{"compound": "Ca2Au17", "space_group": "#166", "method": "DFT (r2SCAN)", "cell volume V (hexagonal axes) [Å³]": 1117, "number of formula units Z": 3}
{"compound": "SnPbZrTiO6", "space_group": "#44", "method": "DFT (r2SCAN)", "cell volume V (Z = 2) [Å³]": 272.9, "volume per atom [Å³]": 13.65}
{"compound": "Er2Ni12As7", "space_group": "#174", "method": "DFT-PBE", "cell volume V [Å³]": 288.3, "number of atoms in the cell": 21}
{"compound": "BeCu2GeSeS3", "space_group": "#8", "method": "PET-OMAD-S (machine-learned potential)", "cell volume V (Z = 2) [Å³]": 280.4}
{"compound": "RbAgBiCl6", "space_group": "#5", "method": "r2SCAN+rVV10", "cell volume V [Å³]": 575.3, "number of formula units Z": 2, "volume per atom [Å³]": 31.96}
{"compound": "palmierite-type Ba3Nb2O8", "space_group": "#166", "method": "DFT-PBEsol", "cell volume V (hexagonal axes) [Å³]": 661.5, "number of formula units Z": 3, "volume per atom [Å³]": 16.96}
{"compound": "Cr2Co3Ir3", "space_group": "#6", "method": "DFT (r2SCAN)", "cell volume V [Å³]": 101.7, "number of atoms in the cell": 8}
{"compound": "TiAuZn2", "space_group": "#123", "method": "SCAN+rVV10", "cell volume V [Å³]": 60.28, "number of atoms in the cell": 4}
{"compound": "Ga5PAs2Sb2", "space_group": "#8", "method": "DFT (r2SCAN)", "cell volume V [Å³]": 489.7, "number of formula units Z": 2}
{"compound": "CoCrO4", "space_group": "Cmcm", "method": "r2SCAN+U", "cell volume V (24 atoms) [Å³]": 285.4}
{"compound": "ZnTe", "space_group": "F-43m", "method": "SevenNet-l3i5 (machine-learned potential)", "cell volume V [Å³]": 236.7, "number of atoms in the cell": 8}
{"compound": "LiC6", "space_group": "P6/mmm", "method": "DFT (r2SCAN)", "cell volume V [Å³]": 59.15, "number of formula units Z": 1}